{"formula": "P42/mnm CrO2(100) on Pnma Ru2Si(010)", "xc": "r2SCAN+rVV10", "ideal work of separation [J/m^2]": 2.68, "closest atomic contact across the interface [Å]": 1.72, "interfacial contact potential [eV]": 1.46}
{"formula": "silver bismuth copper fluoride AgBiCu2F8", "sg": "I422, #97", "xc": "r2SCAN+U", "cell volume per atom [A^3/atom]": 13}
{"formula": "TaNbWMo3", "sg": "P21/m", "xc": "r²SCAN", "unscreened Drude plasma energy [eV]": 6.72, "lowest principal unscreened plasma frequency [eV]": 6.44, "lowest plasmon energy [eV]": 10.89, "plasmonic quality factor −ε1/ε2 at 633 nm": 0.11, "solar-weighted absorptance of an optically thick sample [%]": 34, "luminous transmittance T_lum for a 10 nm thin film [%]": 17}
{"formula": "C7H3F3O2", "sg": "P2_1/c, #14", "xc": "r2SCAN+rVV10", "electron effective mass for density of states calculations [m_e]": 5.6, "Nc at 300 K [per cm³]": 3.4e+20, "energy difference between the first and second conduction bands [eV]": 0.00, "mh* [m_e]": 5.2, "m*_DOS,h [m_e]": 6.4, "300 K effective density of valence-band states NV [per cm³]": 4.1e+20}
{"formula": "Sc5Ru4Pd", "sg": "P4/mmm", "xc": "r²SCAN", "total e–ph coupling constant": 0.23, "relative contribution of the three lowest phonon branches to λ [%]": 14, "critical temperature for superconductivity [K]": 0.00, "Tc (anisotropic) [K]": 0.00, "electronic specific heat coefficient γ including electron-phonon enhancement [mJ/(K² mol of formula units)]": 15, "DOS at EF summed over both spin channels [per eV per atom]": 0.54}
{"formula": "Gd-Tl compound GdTl", "sg": "P4/mmm, #123", "xc": "r²SCAN", "B0 [GPa]": 57}
{"formula": "RbBe2P3O10", "sg": "C2/c, #15", "case": "at 600 kelvin", "xc": "r²SCAN", "force from third-order IFCs as % of that from second-order IFCs at classical thermal displacements": 18, "percentage share of four-phonon interactions in the scattering of heat-conducting phonons": 22, "percentage of lattice thermal conductivity from wave-like tunnelling": 38}
{"formula": "calcium gold silicide CaAu5Si2", "sg": "Immm, #71", "case": "+1% [010] uniaxial strain", "xc": "LDA", "cell volume per atom [A^3/atom]": 18}
{"formula": "vanadium ruthenium silicide VRu2Si", "sg": "P4/mmm, #123", "xc": "r²SCAN", "single-crystal elastic constant C13 [GPa]": 211.4, "single-crystal elastic constant C33 [GPa]": 406.8, "single-crystal elastic constant C44 [GPa]": 137.5, "Poisson's ratio (Hill)": 0.299, "isotropic aggregate VP [km/s]": 7.051, "isotropic aggregate VS [km/s]": 3.777}
{"formula": "film of monoclinic CuAl(001) on rock-salt NiO(100)", "xc": "r2SCAN+rVV10", "closest atomic contact across the interface [Å]": 1.87, "dipole-induced potential shift at the interface [eV]": 0.82}
{"formula": "Sc2Ti2O5S2", "sg": "I4/mmm, #139", "xc": "r²SCAN", "calculated band gap [eV]": 0.8}
{"formula": "rubidium nickel plutonium bromide RbNiPuBr6", "sg": "P-31c, #163", "xc": "r2SCAN+U", "cell volume per atom [A^3/atom]": 37}